Computed values

| crystal | theory | remark | result | experiment |
|---|---|---|---|---|
| I41/amd Sn(100) on Pnma NiGe(101) | r2SCAN+rVV10 | - | ideal work of separation 1.82 J/m²; minimum interfacial distance 2.53 Å; ΔΦ (Sn relative to NiGe) -0.645 eV | - |
| hexagonal C (0001) on a cubic RbBr (100) substrate | r2SCAN+rVV10 | this method failed a lab check: work of separation | ideal work of separation 0.24 J/m² | - |
| trigonal Ge2Sb2Te5 (0001) on a trigonal Ac2O3 (0001) substrate | r2SCAN+rVV10 | - | ideal work of separation 0.43 J/m²; minimum interfacial distance 3.57 Å; dipole potential step across the interface 0.14 eV | - |
| scheelite CaWO4 (101) on an orthorhombic ScAlN2 (010) [wurtzite (10-10)] substrate | r2SCAN+rVV10 | - | ideal work of separation 1.40 J/m²; minimum interfacial distance 2.16 Å; dipole potential step across the interface -0.856 eV | - |
| Al (111) bonded to zinc blende-structured SiC (110) | r2SCAN+rVV10 | this method failed its lab check | ideal work of separation 2.57 J/m²; work of adhesion Wad (at most 2γ_metal) 2.06 J/m²; Young–Dupré contact angle 0 degrees | Al on SiC: work of adhesion = 1.45 J/m² (1373 K, liquid metal) |
| tetragonal Pd4Se (001) on a cubic MgS (100) substrate | r2SCAN+rVV10 | this method failed a lab check: work of separation | ideal work of separation 1.61 J/m² | - |
| trigonal Zr5Te6 (11-20) on a monoclinic ZrS3 (001) substrate | r2SCAN+rVV10 | this method failed a lab check: work of separation | ideal work of separation 1.39 J/m² | - |
| hexagonal Sr (0001) on a cubic ZrMo2 (100) substrate | r2SCAN+rVV10 | - | ideal work of separation 2.08 J/m²; minimum interfacial distance 3.21 Å; ΔΦ (Sr relative to ZrMo2) -1.13 eV | - |